[LDA] CdAu3 (Pm-3m, #221): volume of the unit cell (4 atoms) = 68.60 Å³, volume per atom = 17.15 Å³
[r²SCAN+rVV10] rhombohedral As2Te3: volume of the unit cell (hexagonal axes, 15 atoms) = 425.1 Å³